DFT results

DFT (r2SCAN) gives Na3Ce2PuS6 (C2/m) an electrons per atom (filled shells, Ce 5d) of 1.7, an electrons per atom (filled shells, Ce 4f) of 1.2, a band centre from the valence band top (filled shells, Ce 4f) of -0.29 eV, an electrons per atom (filled shells, Pu 6d) of 2.0, an electrons per atom (filled shells, Pu 5f) of 5.3 and a band centre from the valence band top (filled shells, Pu 5f) of -1.14 eV.
DFT (r2SCAN) predicts that AgBi2VO6 (R3) has an electrons per atom (filled shells, Ag 4d) of 9.8, a band centre from the valence band top (filled shells, Ag 4d) of -1.93 eV, an electrons per atom (filled shells, Bi 6s) of 1.7, a band centre from the valence band top (filled shells, Bi 6s) of -8.61 eV, an electrons per atom (filled shells, Bi 6p) of 1.3 and a band centre from the valence band top (filled shells, Bi 6p) of -4.26 eV.
DFT (r2SCAN) gives LaScCu2Ge2 (P-3m1) an electrons per atom (filled shells, La 5d) of 2.1, a band centre from the Fermi level (filled shells, La 5d) of -2.38 eV, an electrons per atom (filled shells, La 4f) of 0.2, a band centre from the Fermi level (filled shells, La 4f) of -1.73 eV, an electrons per atom (filled shells, Sc 3d) of 1.9 and a band centre from the Fermi level (filled shells, Sc 3d) of -2.49 eV.
r2SCAN+U predicts that Ac2CoRhO6 (P21/c) has an electrons per atom (filled shells, Ac 5f) of 0.4, a band centre from the Fermi level (filled shells, Ac 5f) of -3.36 eV, an electrons per atom (filled shells, O 2p) of 4.8 and a band centre from the Fermi level (filled shells, O 2p) of -3.31 eV.
DFT (r2SCAN) predicts that BaSrRhO3 (C2/m) has an electrons per atom (filled shells, Ba 5p) of 5.9, a band centre from the Fermi level (filled shells, Ba 5p) of -12.17 eV, an electrons per atom (filled shells, Rh 4d) of 7.6, a band centre from the Fermi level (filled shells, Rh 4d) of -2.24 eV, an electrons per atom (filled shells, O 2p) of 5.1 and a band centre from the Fermi level (filled shells, O 2p) of -3.34 eV.
DFT (r2SCAN) predicts that CeGdCu2O2Se2 (P4mm) has an electrons per atom (filled shells, Ce 5d) of 1.3, a band centre from the valence band top (filled shells, Ce 5d) of -5.26 eV, an electrons per atom (filled shells, Ce 4f) of 1.2, a band centre from the valence band top (filled shells, Ce 4f) of -0.59 eV, an electrons per atom (filled shells, Gd 5d) of 1.3 and a band centre from the valence band top (filled shells, Gd 5d) of -5.28 eV.
r2SCAN+rVV10 gives SrCaPtAl (R3m) an electrons per atom (filled shells, Pt 5d) of 9.3, a band centre from the Fermi level (filled shells, Pt 5d) of -3.61 eV, an electrons per atom (filled shells, Al 3p) of 2.6 and a band centre from the Fermi level (filled shells, Al 3p) of -2.61 eV.
r2SCAN+rVV10 predicts that K5CaTaP4 (Cc) has an electrons per atom (filled shells, K 3p) of 6.0, a band centre from the valence band top (filled shells, K 3p) of -14.18 eV, an electrons per atom (filled shells, Ta 5d) of 3.9, an electrons per atom (filled shells, P 3p) of 4.5 and a band centre from the valence band top (filled shells, P 3p) of -1.16 eV.